Computed values

At the DFT-r2SCAN level, Cs2NiFe(CN)6 (Fm-3m) shows a stiffness matrix element C11 of 137 GPa, a stiffness matrix element C12 of 28.8 GPa and a stiffness matrix element C44 of 8.5 GPa.
At the DFT-r2SCAN level, La2InO2 (I4/mmm) shows a stiffness matrix element C11 of 116 GPa, a stiffness matrix element C12 of 35.5 GPa, a stiffness matrix element C13 of 33.2 GPa, a stiffness matrix element C33 of 77.7 GPa, a stiffness matrix element C44 of 22.2 GPa and a stiffness matrix element C66 of 52.4 GPa.
At the DFT-r2SCAN level, BaCu2(PO4)2 (P-1, triclinic) shows a stiffness matrix element C11 of 92.5 GPa, a stiffness matrix element C12 of 23.2 GPa, a stiffness matrix element C13 of 47.2 GPa, a stiffness matrix element C22 of 96.6 GPa, a stiffness matrix element C23 of 42.9 GPa and a stiffness matrix element C33 of 128 GPa.
According to DFT-r2SCAN, strontium rhodium antimonide (SrRh2Sb2) (C2/m, monoclinic) has a stiffness matrix element C11 of 151 GPa, a stiffness matrix element C12 of 68.0 GPa, a stiffness matrix element C13 of 51.3 GPa, a stiffness matrix element C22 of 126 GPa, a stiffness matrix element C23 of 39.1 GPa and a stiffness matrix element C33 of 99.5 GPa.
According to r²SCAN+U, silver cobalt fluoride (AgCo2F6) (P-1, triclinic) has a stiffness matrix element C45 of -4.7 GPa, a stiffness matrix element C46 of 2.5 GPa and a stiffness matrix element C56 of 0.3 GPa.
At the DFT-r2SCAN level, V2RhPt3 (Pmm2) shows a stiffness matrix element C11 of 479 GPa, a stiffness matrix element C12 of 182 GPa, a stiffness matrix element C13 of 113 GPa, a stiffness matrix element C22 of 355 GPa, a stiffness matrix element C23 of 232 GPa and a stiffness matrix element C33 of 376 GPa.
At the DFT-r2SCAN level, strontium indium rhodium oxide (Sr2InRh3O8) (R3m, rhombohedral) shows a stiffness matrix element C11 of 222 GPa, a stiffness matrix element C12 of 109 GPa, a stiffness matrix element C13 of 78.2 GPa, a stiffness matrix element C33 of 184 GPa, a stiffness matrix element C44 of 1.6 GPa and a stiffness matrix element C14 of -6.7 GPa.
At the DFT-r2SCAN level, the Sr-Au-Al compound Sr2AuAl7 (P4mm, tetragonal) shows a stiffness matrix element C11 of 107 GPa, a stiffness matrix element C12 of 37.5 GPa, a stiffness matrix element C13 of 48.4 GPa, a stiffness matrix element C33 of 118 GPa, a stiffness matrix element C44 of 48.4 GPa and a stiffness matrix element C66 of 42.2 GPa.
According to r²SCAN+rVV10, barium lanthanum gold sulfide (BaLaAuS3) (Cmcm, orthorhombic) has a stiffness matrix element C11 of 114 GPa, a stiffness matrix element C12 of 42.2 GPa, a stiffness matrix element C13 of 25.8 GPa, a stiffness matrix element C22 of 76.0 GPa, a stiffness matrix element C23 of 34.8 GPa and a stiffness matrix element C33 of 103 GPa.
According to DFT-r2SCAN, the Ti-Mn-Rh-Al compound TiMnRhAl (I-4m2, tetragonal) has a stiffness matrix element C11 of 277 GPa, a stiffness matrix element C12 of 44.7 GPa, a stiffness matrix element C13 of 115 GPa, a stiffness matrix element C33 of 212 GPa, a stiffness matrix element C44 of 103 GPa and a stiffness matrix element C66 of 18.0 GPa.
At the r²SCAN+rVV10 level, alpha-BiBr (C2/m, monoclinic) shows a stiffness matrix element C44 of 4.3 GPa, a stiffness matrix element C55 of 8.4 GPa, a stiffness matrix element C66 of 16.4 GPa, a stiffness matrix element C15 of 0.3 GPa, a stiffness matrix element C25 of 1.1 GPa and a stiffness matrix element C35 of 1.6 GPa.
According to DFT-r2SCAN, URuS3 (Pnma) has a stiffness matrix element C11 of 245 GPa, a stiffness matrix element C12 of 77.3 GPa, a stiffness matrix element C13 of 99.1 GPa, a stiffness matrix element C22 of 205 GPa, a stiffness matrix element C23 of 62.3 GPa and a stiffness matrix element C33 of 139 GPa.
At the DFT-r2SCAN level, the Ag-In-Sn compound Ag2In8Sn (P-1, triclinic) shows a stiffness matrix element C24 of 2.6 GPa, a stiffness matrix element C25 of 0.3 GPa, a stiffness matrix element C26 of -2.7 GPa, a stiffness matrix element C34 of 0.4 GPa, a stiffness matrix element C35 of 0.2 GPa and a stiffness matrix element C36 of -0.5 GPa.
At the DFT-r2SCAN level, the Rh-Zn compound RhZn4 (I4/m, tetragonal) shows a stiffness matrix element C11 of 185 GPa, a stiffness matrix element C12 of 93.6 GPa, a stiffness matrix element C13 of 120 GPa, a stiffness matrix element C33 of 162 GPa, a stiffness matrix element C44 of 83.4 GPa and a stiffness matrix element C66 of 32.6 GPa.
At the DFT-r2SCAN level, Y4MgS7 (Cm) shows a stiffness matrix element C11 of 126 GPa, a stiffness matrix element C12 of 42.5 GPa, a stiffness matrix element C13 of 55.8 GPa, a stiffness matrix element C22 of 162 GPa, a stiffness matrix element C23 of 45.0 GPa and a stiffness matrix element C33 of 122 GPa.
According to DFT-r2SCAN, zirconium nickel arsenide (ZrNiAs2) (P4/nmm, tetragonal) has a stiffness matrix element C11 of 221 GPa, a stiffness matrix element C12 of 90.9 GPa, a stiffness matrix element C13 of 105 GPa, a stiffness matrix element C33 of 200 GPa, a stiffness matrix element C44 of 69.1 GPa and a stiffness matrix element C66 of 74.3 GPa.
According to r²SCAN+rVV10, NiIn2Se4 (P1) has a stiffness matrix element C44 of 25.0 GPa, a stiffness matrix element C55 of 22.7 GPa, a stiffness matrix element C66 of 26.6 GPa, a stiffness matrix element C14 of -1.0 GPa, a stiffness matrix element C15 of 2.9 GPa and a stiffness matrix element C16 of -1.0 GPa.
According to r²SCAN+rVV10, thallium platinum chloride (Tl2PtCl6) (Fm-3m, cubic) has a stiffness matrix element C11 of 36.1 GPa, a stiffness matrix element C12 of 19.1 GPa and a stiffness matrix element C44 of 15.1 GPa.
At the DFT-r2SCAN level, strontium ruthenium oxide (Sr2Ru3O8) (C2/m, monoclinic) shows a stiffness matrix element C46 of 13.1 GPa.
At the r²SCAN+rVV10 level, orthorhombic I (Cmce) shows a stiffness matrix element C44 of 29.2 GPa, a stiffness matrix element C55 of 3.9 GPa and a stiffness matrix element C66 of 7.4 GPa.
According to r²SCAN+rVV10, lanthanum gold arsenide (La3Au2As4) (C2/m, monoclinic) has a stiffness matrix element C11 of 87.7 GPa, a stiffness matrix element C12 of 62.6 GPa, a stiffness matrix element C13 of 58.1 GPa and a stiffness matrix element C33 of 125 GPa.
According to DFT-r2SCAN, BaCrSeO6 (C2, monoclinic) has a stiffness matrix element C44 of 36.0 GPa, a stiffness matrix element C55 of 39.8 GPa, a stiffness matrix element C66 of 42.0 GPa, a stiffness matrix element C15 of 19.7 GPa, a stiffness matrix element C25 of -19.2 GPa and a stiffness matrix element C35 of 2.7 GPa.
According to DFT-r2SCAN, ErZnAl (P63/mmc) has a stiffness matrix element C11 of 179 GPa, a stiffness matrix element C12 of 40.5 GPa, a stiffness matrix element C13 of 49.3 GPa, a stiffness matrix element C33 of 98.9 GPa and a stiffness matrix element C44 of 71.1 GPa.
According to DFT-r2SCAN, the Mn-Pt-Zn compound MnPt6Zn5 (Cmmm, orthorhombic) has a stiffness matrix element C11 of 273 GPa, a stiffness matrix element C12 of 151 GPa, a stiffness matrix element C13 of 166 GPa, a stiffness matrix element C22 of 271 GPa, a stiffness matrix element C23 of 166 GPa and a stiffness matrix element C33 of 232 GPa.